DFT results

Within r²SCAN, wolframite-type indium orthoniobate is found to have a hole effective mass at 13° from the c* axis of 2.1 m_e, a hole effective mass at 13° from the a axis of 2.9 m_e and a b-axis hole effective mass of 3.1 m_e.